{"formula": "barium zinc tin silicide (Ba2Zn4SnSi3)", "sg": "P-4m2, #115", "xc": "r2SCAN", "field gradient Vzz (Ba) [×10²¹ V/m²]": 4.62, "field gradient's asymmetry (Ba)": 0.06, "quadrupole coupling size (Ba) [MHz]": 26.3, "highest NQR line (Ba) [MHz]": 13.2, "field gradient Vzz (Sn) [×10²¹ V/m²]": -22.8, "field gradient's asymmetry (Sn)": 0.00}
{"formula": "YSiO", "sg": "R-3m", "xc": "r2SCAN", "field gradient Vzz (Y) [×10²¹ V/m²]": 2.52, "field gradient's asymmetry (Y)": 0.00, "field gradient Vzz (Si) [×10²¹ V/m²]": -3.40, "field gradient's asymmetry (Si)": 0.00, "field gradient Vzz (O) [×10²¹ V/m²]": -0.81, "field gradient's asymmetry (O)": 0.00}
{"formula": "SrTeSe3", "sg": "Pnma, #62", "xc": "r²SCAN+rVV10", "field gradient Vzz (Sr) [×10²¹ V/m²]": -2.13, "field gradient's asymmetry (Sr)": 0.83, "quadrupole coupling size (Sr) [MHz]": 15.7, "highest NQR line (Sr) [MHz]": 2.46, "field gradient Vzz (Te) [×10²¹ V/m²]": -7.37, "field gradient's asymmetry (Te)": 0.98}
{"formula": "platinum zinc antimonide (Pt12ZnSb3)", "sg": "P4/mmm, #123", "xc": "r2SCAN", "field gradient Vzz (Zn) [×10²¹ V/m²]": 0.31, "field gradient's asymmetry (Zn)": 0.00, "quadrupole coupling size (Zn) [MHz]": 0.918, "highest NQR line (Zn) [MHz]": 0.275}
{"formula": "silver copper tantalum sulfide (AgCu2TaS4)", "sg": "P-42m, #111", "xc": "r2SCAN", "field gradient Vzz (Ta) [×10²¹ V/m²]": 12.5, "field gradient's asymmetry (Ta)": 0.00, "quadrupole coupling size (Ta) [MHz]": 958, "highest NQR line (Ta) [MHz]": 205, "field gradient Vzz (S) [×10²¹ V/m²]": -3.90, "field gradient's asymmetry (S)": 0.16}
{"formula": "Tl2GeF6", "sg": "P-3m1, #164", "xc": "r2SCAN", "field gradient Vzz (Tl) [×10²¹ V/m²]": 3.19, "field gradient's asymmetry (Tl)": 0.00, "field gradient Vzz (Ge) [×10²¹ V/m²]": 0.84, "field gradient's asymmetry (Ge)": 0.00, "quadrupole coupling size (Ge) [MHz]": 3.98, "highest NQR line (Ge) [MHz]": 0.663}
{"formula": "ZnMn3O(PO4)3", "sg": "P2_1/m, #11", "xc": "r²SCAN+U", "field gradient Vzz (Zn) [×10²¹ V/m²]": 1.79, "field gradient's asymmetry (Zn)": 0.18, "quadrupole coupling size (Zn) [MHz]": 5.28, "highest NQR line (Zn) [MHz]": 1.58}
{"formula": "C3H10CdCl2O2S", "sg": "Pna2_1, #33", "xc": "r²SCAN+rVV10", "field gradient Vzz (Cd) [×10²¹ V/m²]": 2.39, "field gradient's asymmetry (Cd)": 0.73, "field gradient Vzz (S) [×10²¹ V/m²]": -20.9, "field gradient's asymmetry (S)": 0.48, "quadrupole coupling size (S) [MHz]": 35.1, "highest NQR line (S) [MHz]": 18.2}
{"formula": "radium gadolinium gold selenide (RaGdAuSe3)", "sg": "Cmcm, #63", "xc": "r²SCAN+rVV10", "field gradient Vzz (Ra) [×10²¹ V/m²]": -4.28, "field gradient's asymmetry (Ra)": 0.98, "field gradient Vzz (Gd) [×10²¹ V/m²]": 5.53, "field gradient's asymmetry (Gd)": 0.55, "quadrupole coupling size (Gd) [MHz]": 170, "highest NQR line (Gd) [MHz]": 89.1}
{"formula": "Na2PdO2", "sg": "Immm", "xc": "r2SCAN", "field gradient Vzz (Na) [×10²¹ V/m²]": -1.97, "field gradient's asymmetry (Na)": 0.32, "quadrupole coupling size (Na) [MHz]": 4.96, "highest NQR line (Na) [MHz]": 2.52, "field gradient Vzz (O) [×10²¹ V/m²]": -8.99, "field gradient's asymmetry (O)": 0.42}
{"formula": "thallium scandium protactinium telluride (Tl2ScPaTe4)", "sg": "P2/m, #10", "xc": "r²SCAN+rVV10", "field gradient Vzz (Sc) [×10²¹ V/m²]": -0.58, "field gradient's asymmetry (Sc)": 0.29, "quadrupole coupling size (Sc) [MHz]": 3.09, "highest NQR line (Sc) [MHz]": 0.656}
{"formula": "intermetallic YScGa6", "sg": "P4/mmm, #123", "xc": "r2SCAN", "field gradient Vzz (Y) [×10²¹ V/m²]": 1.53, "field gradient's asymmetry (Y)": 0.00, "field gradient Vzz (Sc) [×10²¹ V/m²]": -0.77, "field gradient's asymmetry (Sc)": 0.00, "quadrupole coupling size (Sc) [MHz]": 4.11, "highest NQR line (Sc) [MHz]": 0.882}
{"formula": "intermetallic ScNb2Pd9", "sg": "I4/mmm, #139", "xc": "r2SCAN", "field gradient Vzz (Sc) [×10²¹ V/m²]": -1.51, "field gradient's asymmetry (Sc)": 0.00, "quadrupole coupling size (Sc) [MHz]": 8.01, "highest NQR line (Sc) [MHz]": 1.72, "field gradient Vzz (Nb) [×10²¹ V/m²]": -4.33, "field gradient's asymmetry (Nb)": 0.00}
{"formula": "LaSCl", "sg": "P2_1/c, #14", "xc": "r²SCAN+rVV10", "field gradient Vzz (La) [×10²¹ V/m²]": 4.57, "field gradient's asymmetry (La)": 0.37, "quadrupole coupling size (La) [MHz]": 22.8, "highest NQR line (La) [MHz]": 4.81, "field gradient Vzz (S) [×10²¹ V/m²]": 0.59, "field gradient's asymmetry (S)": 0.27}
{"formula": "intermetallic EuAu2In4", "sg": "Pnma, #62", "xc": "r2SCAN", "field gradient Vzz (Eu) [×10²¹ V/m²]": 7.61, "field gradient's asymmetry (Eu)": 0.52, "quadrupole coupling size (Eu) [MHz]": 166, "highest NQR line (Eu) [MHz]": 47.6}
{"formula": "sodium tungsten oxide (NaWO3)", "sg": "Pm-3m, #221", "xc": "r²SCAN+U", "field gradient Vzz (Na) [×10²¹ V/m²]": 0.06, "field gradient's asymmetry (Na)": 0.00, "quadrupole coupling size (Na) [MHz]": 0.162, "highest NQR line (Na) [MHz]": 0.081, "field gradient Vzz (O) [×10²¹ V/m²]": 3.15, "field gradient's asymmetry (O)": 0.01}
{"formula": "rubidium beryllium chromium sulfide (RbBeCrS3)", "sg": "Cmcm, #63", "xc": "r2SCAN", "field gradient Vzz (Rb) [×10²¹ V/m²]": 5.25, "field gradient's asymmetry (Rb)": 0.77, "quadrupole coupling size (Rb) [MHz]": 16.9, "highest NQR line (Rb) [MHz]": 9.27, "field gradient Vzz (Be) [×10²¹ V/m²]": -0.24, "field gradient's asymmetry (Be)": 0.56}
{"formula": "C14H12O4S", "sg": "Cc, #9", "xc": "r²SCAN+rVV10", "field gradient Vzz (S) [×10²¹ V/m²]": 8.65, "field gradient's asymmetry (S)": 0.15, "quadrupole coupling size (S) [MHz]": 14.5, "highest NQR line (S) [MHz]": 7.28}
{"formula": "intermetallic SrFeZnGa2", "sg": "P4/mmm, #123", "xc": "r2SCAN", "field gradient Vzz (Zn) [×10²¹ V/m²]": -10.6, "field gradient's asymmetry (Zn)": 0.00, "quadrupole coupling size (Zn) [MHz]": 31.1, "highest NQR line (Zn) [MHz]": 9.34, "field gradient Vzz (Ga) [×10²¹ V/m²]": -15.9, "field gradient's asymmetry (Ga)": 0.27}
{"formula": "sodium scandium chloride (NaScCl4)", "sg": "Pbcn, #60", "xc": "r²SCAN+rVV10", "field gradient Vzz (Na) [×10²¹ V/m²]": -0.21, "field gradient's asymmetry (Na)": 0.94, "quadrupole coupling size (Na) [MHz]": 0.534, "highest NQR line (Na) [MHz]": 0.304, "field gradient Vzz (Sc) [×10²¹ V/m²]": 0.94, "field gradient's asymmetry (Sc)": 0.25}
{"formula": "intermetallic ZnIn6Sn", "sg": "C2/m, #12", "xc": "r2SCAN", "field gradient Vzz (Zn) [×10²¹ V/m²]": -1.04, "field gradient's asymmetry (Zn)": 0.07, "quadrupole coupling size (Zn) [MHz]": 3.07, "highest NQR line (Zn) [MHz]": 0.920, "field gradient Vzz (Sn) [×10²¹ V/m²]": -6.05, "field gradient's asymmetry (Sn)": 0.48}
{"formula": "Rh5Zn2SiB2", "sg": "P4/mbm, #127", "xc": "r2SCAN", "field gradient Vzz (Zn) [×10²¹ V/m²]": 2.61, "field gradient's asymmetry (Zn)": 0.70, "quadrupole coupling size (Zn) [MHz]": 7.70, "highest NQR line (Zn) [MHz]": 2.14, "field gradient Vzz (Si) [×10²¹ V/m²]": 3.22, "field gradient's asymmetry (Si)": 0.00}
{"formula": "Y2Rh5SiB2", "sg": "P4/mbm", "xc": "r2SCAN", "field gradient Vzz (Y) [×10²¹ V/m²]": -7.83, "field gradient's asymmetry (Y)": 1, "field gradient Vzz (Si) [×10²¹ V/m²]": 2.75, "field gradient's asymmetry (Si)": 0.00, "field gradient Vzz (B) [×10²¹ V/m²]": -0.37, "field gradient's asymmetry (B)": 0.05}
{"formula": "C14H13CuN5O2", "sg": "P-1, #2", "xc": "r²SCAN+rVV10", "field gradient Vzz (Cu) [×10²¹ V/m²]": 2.71, "field gradient's asymmetry (Cu)": 0.39, "quadrupole coupling size (Cu) [MHz]": 14.4, "highest NQR line (Cu) [MHz]": 7.38}
{"formula": "Pr8CoGa3", "sg": "P63mc", "xc": "r2SCAN", "field gradient Vzz (Co) [×10²¹ V/m²]": 1.53, "field gradient's asymmetry (Co)": 0.00, "quadrupole coupling size (Co) [MHz]": 15.5, "highest NQR line (Co) [MHz]": 3.33, "field gradient Vzz (Ga) [×10²¹ V/m²]": 2.58, "field gradient's asymmetry (Ga)": 0.93}
{"formula": "C10H16Li4N2O10", "sg": "P-1, #2", "xc": "r²SCAN+rVV10", "field gradient Vzz (N) [×10²¹ V/m²]": -11.6, "field gradient's asymmetry (N)": 0.03, "quadrupole coupling size (N) [MHz]": 5.75, "highest NQR line (N) [MHz]": 4.35}
{"formula": "intermetallic Ca4PbSn", "sg": "P4/mmm, #123", "xc": "r2SCAN", "field gradient Vzz (Sn) [×10²¹ V/m²]": -0.147, "field gradient's asymmetry (Sn)": 0.00}
{"formula": "intermetallic LaSc2MgPt2", "sg": "P-3m1, #164", "xc": "r2SCAN", "field gradient Vzz (La) [×10²¹ V/m²]": -4.33, "field gradient's asymmetry (La)": 0.00, "quadrupole coupling size (La) [MHz]": 21.6, "highest NQR line (La) [MHz]": 4.62, "field gradient Vzz (Sc) [×10²¹ V/m²]": 2.98, "field gradient's asymmetry (Sc)": 0.00}
{"formula": "titanium manganese arsenide (TiMnAs)", "sg": "P-62m, #189", "xc": "r2SCAN", "field gradient Vzz (Ti) [×10²¹ V/m²]": -2.29, "field gradient's asymmetry (Ti)": 0.32, "quadrupole coupling size (Ti) [MHz]": 13.7, "highest NQR line (Ti) [MHz]": 2.90, "field gradient Vzz (Mn) [×10²¹ V/m²]": -0.70, "field gradient's asymmetry (Mn)": 0.11}
{"formula": "hafnium niobium silicide (HfNbSi)", "sg": "P4/nmm, #129", "xc": "r2SCAN", "field gradient Vzz (Hf) [×10²¹ V/m²]": -16.1, "field gradient's asymmetry (Hf)": 0.00, "quadrupole coupling size (Hf) [MHz]": 1313, "highest NQR line (Hf) [MHz]": 281, "field gradient Vzz (Nb) [×10²¹ V/m²]": -2.04, "field gradient's asymmetry (Nb)": 0.00}
{"formula": "barium magnesium copper phosphide (Ba3Mg2Cu2P4)", "sg": "P-3m1, #164", "xc": "r2SCAN", "field gradient Vzz (Mg) [×10²¹ V/m²]": 0.34, "field gradient's asymmetry (Mg)": 0.00, "quadrupole coupling size (Mg) [MHz]": 1.66, "highest NQR line (Mg) [MHz]": 0.497, "field gradient Vzz (Cu) [×10²¹ V/m²]": 11.8, "field gradient's asymmetry (Cu)": 0.00}
{"formula": "lithium thallium neptunium oxide (LiTl2Np3O12)", "sg": "R-3m, #166", "xc": "r2SCAN", "field gradient Vzz (Li) [×10²¹ V/m²]": 0.029, "field gradient's asymmetry (Li)": 0.00, "quadrupole coupling size (Li) [MHz]": 0.028, "highest NQR line (Li) [MHz]": 0.014, "field gradient Vzz (Tl) [×10²¹ V/m²]": 2.66, "field gradient's asymmetry (Tl)": 0.00}